Computed values

compound	space group	system	theory	remark	result
Zn2SnSiP4	I-4	V on Sn's site	r2SCAN with HSE06 band edges	-	emission bandwidth at 300 K for electron capture by a center of charge 0 0.22 eV
La(CN2)Cl	P21/m	S on Cl's site	r2SCAN with HSE06 band edges	-	emission bandwidth at 300 K for electron capture by a center of charge 0 0.55 eV
K2NiF4-type dicalcium germanate	-	Al-on-Ge substitution	r2SCAN with HSE06 band edges	further charges may be stable	emission bandwidth at 300 K for electron capture by a center of charge 0 0.68 eV
tetragonal zirconium(IV) oxide	-	interstitial Cu	r2SCAN with HSE06 band edges	further charges may be stable	emission bandwidth at 300 K for electron capture by a center of charge +2 0.71 eV
PtOF2	#29	Ni-on-Pt substitution	r2SCAN+rVV10 with HSE06 band edges	further charges may be stable	emission bandwidth at 300 K for electron capture by a center of charge 0 0.28 eV
Y2Mo3O12	Pba2	O vacancy, site 4c at 0.01 0.37 0.43	r2SCAN with HSE06 band edges	further charges may be stable	emission FWHM at 300 K for hole capture in charge state +1 0.73 eV
BaZn2(AsO4)2	#14	K-on-Ba substitution	r2SCAN with HSE06 band edges	-	emission bandwidth at 300 K for electron capture by a center of charge 0 0.69 eV
ScO2 (scandium dioxide)	#12	N-on-O substitution, Wyckoff position 4i (0.4, 0, 0.55)	r2SCAN with HSE06 band edges	further charges may be stable	emission bandwidth at 300 K for electron capture by a center of charge 0 0.71 eV